DFT results

compound & symmetry & method & result \\
\hline
Sc$_2$InN$_2$ & Pmmn, #59 & PET-MAD, harmonic, at constant volume, on a structure that the potential relaxed and DFT didn't & harmonic heat capacity at 298 K by a learned potential 100.0 J/(mol K) \\
WNbTe4 & Amm2 & PBEsol+DMFT & electronic specific heat coefficient 9.924 mJ/(mol K²) \\